Task: estimate the PBEsol+DMFT result for the (110) surface of ZnNi$_{4}$ (space group I4/m, #87) (thickness t = 7.8 Å).
Answer: electronic heat capacity coefficient γ 84.60 mJ/(mol K²)

Q: What does PBEsol+DMFT give for Ni$_{2}$Sc$_{2}$Si (space group Immm, #71)?
A: The electronic heat capacity coefficient γ is 10.280 mJ/(mol K²).

Q: What does PBEsol+DMFT give for the (110) surface of Al$_{3}$Fe$_{4}$Si (space group P4/mmm, #123) (thickness t = 7.9 Å)?
A: The electronic heat capacity coefficient γ is 82.08 mJ/(mol K²).

Task: estimate the PBEsol+DMFT result for the (10-10) surface of GdPdAl (space group P-62m) (18.5 Å film).
Answer: electronic heat capacity coefficient γ 5.136 mJ/(mol K²)

Q: What does PBEsol+DMFT give for Ag$_{3}$Ni$_{4}$Co (space group Cmm2, #35) (in the CoNi$_{4}$Cu$_{3}$ lattice)?
A: The electronic heat capacity coefficient γ is 92.72 mJ/(mol K²).

Q: What does PBEsol+DMFT give for Ca2NiPd (space group Immm)?
A: The electronic heat capacity coefficient γ is 5.076 mJ/(mol K²).

Task: estimate the PBEsol+DMFT result for Ti$_{5}$Ge (space group P-62m, #189).
Answer: electronic heat capacity coefficient γ 21.078 mJ/(mol K²)

Q: What does PBEsol+DMFT give for NbTa$_{2}$O$_{6}$ (space group P4$_{2}$/mnm, #136)?
A: The electronic heat capacity coefficient γ is 10.080 mJ/(mol K²).

Q: What does PBEsol+DMFT give for CoCuYGe$_{2}$ (space group I-4m2, #119)?
A: The electronic heat capacity coefficient γ is 21.940 mJ/(mol K²).

Task: estimate the PBEsol+DMFT result for AlCo$_{7}$ (space group Fm-3m, #225) ((001) biaxial strain, ε = -0.8%).
Answer: electronic heat capacity coefficient γ 80.40 mJ/(mol K²)

Q: What does PBEsol+DMFT give for CoSb$_{2}$ (space group I4/mcm, #140)?
A: The electronic heat capacity coefficient γ is 8.883 mJ/(mol K²).

Q: What does PBEsol+DMFT give for Sn$_{3}$Ni$_{3}$Ag (space group Cm, #8)?
A: The electronic heat capacity coefficient γ is 8.386 mJ/(mol K²).

Task: estimate the PBEsol+DMFT result for the (111) surface of Ti$_{3}$Sb (space group Pm-3m, #221) (thickness t = 4.7 Å).
Answer: electronic heat capacity coefficient γ 24.152 mJ/(mol K²)

Task: estimate the PBEsol+DMFT result for a (0001) film of CoIr$_{4}$ (~11 Å thick ({111} of the parent cubic lattice)).
Answer: electronic heat capacity coefficient γ 23.580 mJ/(mol K²)

Task: estimate the PBEsol+DMFT result for SnVSe$_{4}$ (space group P-1, #2).
Answer: electronic heat capacity coefficient γ 20.250 mJ/(mol K²)

Q: What does PBEsol+DMFT give for Sc4FeIr (space group P4/mmm)?
A: The electronic heat capacity coefficient γ is 11.094 mJ/(mol K²).

Task: estimate the PBEsol+DMFT result for γ-AlTi (space group P4/mmm, #123).
Answer: electronic heat capacity coefficient γ 5.852 mJ/(mol K²)

Task: estimate the PBEsol+DMFT result for Pd$_{2}$SrAsP$_{3}$ (space group Imm2, #44) ((010) biaxial strain, ε = -1.6%).
Answer: electronic heat capacity coefficient γ 2.653 mJ/(mol K²)

Task: estimate the PBEsol+DMFT result for Ti$_{3}$GeO (space group Pm-3m, #221) (in the Ti$_{3}$PbO lattice).
Answer: electronic heat capacity coefficient γ 42.200 mJ/(mol K²)

Q: What does PBEsol+DMFT give for Tl$_{2}$Ni$_{2}$PtIrTi$_{2}$ (space group P-4m2, #115)?
A: The electronic heat capacity coefficient γ is 21.408 mJ/(mol K²).

Task: estimate the PBEsol+DMFT result for Ta2Co7 (space group C2/m) (on the lattice of Hf2Co7).
Answer: electronic heat capacity coefficient γ 80.811 mJ/(mol K²)

Q: What does PBEsol+DMFT give for MoZrHf$_{2}$C$_{4}$ (space group Pmmm, #47) (in the Ti$_{2}$ZrMoC$_{4}$ lattice)?
A: The electronic heat capacity coefficient γ is 7.272 mJ/(mol K²).

Q: What does PBEsol+DMFT give for Ir$_{3}$Cr (space group P2/m, #10) (remark: not the ground state)?
A: The electronic heat capacity coefficient γ is 19.152 mJ/(mol K²).

Q: What does PBEsol+DMFT give for PdB (space group Cmcm)?
A: The electronic heat capacity coefficient γ is 1.654 mJ/(mol K²).